Simulation summary

## InAl2P3 (space group Cc, no. 9)
DFT-r2SCAN results
second-order elastic constant C44: 40.1 GPa
second-order elastic constant C55: 39.7 GPa
second-order elastic constant C66: 49.6 GPa
second-order elastic constant C15: 13.5 GPa
second-order elastic constant C25: -13.5 GPa
second-order elastic constant C35: 0.1 GPa

## TaH (tantalum monohydride) (space group Cccm, no. 66)
DFT-r2SCAN results
Drude plasma frequency: 5.80 eV
root mean square (RMS) electron velocity on the Fermi surface: 7.91 ×10⁵ m/s
electrical resistivity times electron MFP: 12.4 ×10⁻¹⁶ Ω m²
lowest free-carrier plasma energy: 5.27 eV
largest intraband plasma frequency: 6.14 eV
electrical resistivity times electron mean free path (ρ·λ) for transport along the best axis: 11.3 ×10⁻¹⁶ Ω m²

## C11b TaNi2(001)/trigonal tellurium(10-10) stack
r2SCAN+rVV10 with HSE06 band edges results
remark: this method failed a lab check: a barrier's change between two metals on one substrate
Schottky barrier to the conduction band: 0.324 eV
Schottky barrier to the valence band: 0.0875 eV

## a-In12Te71Se6S11 (at.%)
r2SCAN+rVV10 results
remark: a learned potential made the glass; the alloy has partly unmixed; this method failed its lab check; its conductivities tend to be low
Allen–Feldman thermal conductivity κAF at T = 100 K: 0.136 W m-1 K-1
Allen–Feldman thermal conductivity κAF at T = 150 K: 0.141 W m-1 K-1
Allen–Feldman thermal conductivity κAF at T = 200 K: 0.143 W m-1 K-1
Allen–Feldman thermal conductivity κAF at T = 250 K: 0.144 W m-1 K-1
Allen–Feldman thermal conductivity κAF at T = 400 K: 0.146 W m-1 K-1
Allen–Feldman thermal conductivity κAF at T = 500 K: 0.146 W m-1 K-1

## FeSeS (space group P213, no. 198)
DFT-r2SCAN results
average volume per atom: 15 Å³/atom

## Co3Ir (space group P-6m2, no. 187)
DFT-r2SCAN results
ρλ along the worst axis: 7.73 ×10⁻¹⁶ Ω m²
spin polarization of the current: 41 %

## NbNi5Ga4 (space group P4/mmm, no. 123)
DFT-r2SCAN results
color coordinate L*: 72
color coordinate a*: 2
b* value: -2
C* value in CIELAB color space: 3

## CaNi2Ge2 (space group I4/mmm, no. 139)
DFT-r2SCAN results
DOS at the Fermi level: 0.58 per eV per atom

## layered perovskite lanthanum dititanate (space group P21, no. 4)
RPBE results
calculated E_gap: 3.1 eV
observed: optical gap = 4.0 eV

## (001) BaPd3P2 surface (space group C2/m, no. 12)
DFT-r2SCAN results
vacuum work function: 1.6 eV

## YPd3 on 4H-SiC(000-1)
DFT-r2SCAN results
energy per unit interface area: 1.26 J/m^2

## ZnSnSb2 (zinc tin antimonide) (space group I-42d, no. 122), -1% [110] uniaxial strain
DFT-PBEsol results
softest optical mode frequency at q = 0 (negative if unstable): 42.87 cm⁻¹